First-principles data

1. SrCu3Mn4O12 [Im-3]: PBE+U total magnetic moment 14.96 μB/formula unit
2. YCr2Mo5O12 [R3]: r²SCAN+U total magnetic moment per formula unit 3.0 μB
3. YZr2Fe9 [R-3m]: DFT (r2SCAN) magnetic moment per formula unit 18.20 μB
4. mercury chromium selenide [Fd-3m]: PBE0 net magnetic moment 6.00 μB/formula unit